Simulation summary

NaCl-type MnN was studied in r²SCAN, where its total magnetic moment equals 0.00 μB per formula unit. Heusler MnAu2Al was studied in LDA (VWN), where its total spin moment equals 3.82 μB/formula unit. tetragonal KNaEuNbO5 (P4/nmm) was studied in r²SCAN (remark: other calculations of this phase find no net moment), where its magnetic moment equals 6.00 μB/formula unit. Within PBEsol+SOC, triclinic CuGeF6 (P-1) (remark: other calculations of this phase find no net moment) is found to have a magnetic moment of 1.00 μB per formula unit. rhombohedral VMnCrAlO6 (R3) was studied in PBE+U (remark: another spin order may be lower), where its net moment equals 9.0 μB/formula unit. Within PBEsol+SOC, trigonal Na3Cu3Zn2NiO6 (P31m) (remark: another spin order may be lower) is found to have a net magnetic moment of 1.97 μB/formula unit. triclinic VNS4 (P-1) was studied in r2SCAN+rVV10, where its total magnetic moment equals 0.00 μB per formula unit. tetragonal Mn2Ni4Au2N (I4/mmm) was studied in GGA-PBEsol (remark: not the ground state), where its net moment equals 8.23 μB/formula unit. Within r²SCAN, SmCd3 (I4/mmm) (remark: 4f moments left out) is found to have a net magnetic moment of 0.00 μB/formula unit. CuCd2AlS4 (I-4) was studied in r2SCAN+rVV10, where its total magnetic moment equals 0.00 μB/formula unit. orthorhombic GaVO4 (P212121) was studied in r²SCAN, where its magnetic moment equals 0.00 μB per formula unit. NiC2O4 (P21/c) was studied in WC, where its total magnetic moment equals 0.00 μB per formula unit. monoclinic Ta3SeS8 (P21/m) was studied in vdW-DF-cx, where its total spin moment per formula unit equals 0.00 μB. rhombohedral SrNi3VO8 (R-3m) was studied in PBE+U (remark: another spin order may be lower), where its net magnetic moment equals 3.00 μB per formula unit. tetragonal PuIn3 (P4/mmm) was studied in WC (remark: not the ground state), where its total spin moment equals 0.00 μB per formula unit. Within r2SCAN+rVV10, trigonal Ta2NbSe4S2 (P3m1) is found to have a magnetic moment of 2.31 μB per formula unit. Within r²SCAN, orthorhombic ZrBi (Cmcm) is found to have a magnetic moment of 0.00 μB per formula unit. FeMgSe (P-3m1) was studied in DFT-LDA (remark: another spin order may be lower), where its magnetic moment per formula unit equals 2.28 μB. FeGa (Pm-3m) was studied in rev-vdW-DF2, where its magnetic moment equals 0.66 μB per formula unit. Within r²SCAN, Gd2HgSe4 (I-42d) is found to have a net magnetic moment of 0.00 μB per formula unit. cubic Ir4Al3Si (Im-3m) was studied in r²SCAN, where its net moment equals 1.16 μB/formula unit. Within r²SCAN, orthorhombic SrRuO3 (Pnma) is found to have a net moment per formula unit of 2.0 μB. Within r2SCAN+U, triclinic Sr4Fe2WMoO12 (P-1) is found to have a magnetic moment of 0.00 μB/formula unit. marokite (CaMn2O4) was studied in revPBE (remark: in its own antiferromagnetic order), where its M_tot equals 0.00 μB per formula unit. tetragonal AgZn2AlS4 (I-42m) was studied in r²SCAN, where its M_tot equals 0.00 μB per formula unit. Within r2SCAN+rVV10, tetragonal Ba3SiO5 (I4/mcm) is found to have a total spin moment of 0.00 μB/formula unit. triclinic Ta2Au2Ge (P1) was studied in r²SCAN, where its net magnetic moment equals 0.00 μB per formula unit. tetragonal HfZrNi2Ge4 (P4mm) was studied in r²SCAN, where its total magnetic moment equals 1.09 μB/formula unit. Within r²SCAN, hexagonal Zr5NiBi3 (P63/mcm) is found to have a magnetic moment per formula unit of 0.00 μB. hexagonal BaCr3S3 (P63/m) was studied in r²SCAN, where its total magnetic moment per formula unit equals 4.00 Bohr magnetons. Within r²SCAN, monoclinic Sr2AcNpN4 (P2/m) is found to have a total magnetic moment of 0.00 μB per formula unit. Zn2GeO3 (C2/c) was studied in r²SCAN, where its total magnetic moment per formula unit equals 0.00 μB.